Computed values

Compound, Symmetry, Method, Result
Sr2YGaO5, P21/c, r2SCAN+U, conventional cell volume 540.7 Å³; number of formula units Z 4; volume per atom 15.02 Å³
Cd3Al2SiO8, Cm, PBE, conventional cell volume 327.2 Å³; number of formula units Z 2
YScTe₄, C2/c, PET-OMAD-S (machine-learned potential), conventional cell volume 663.7 Å³; number of formula units Z 4
RuInSe₄, P2₁/c, PBEsol, conventional cell volume (Z = 2) 256.7 Å³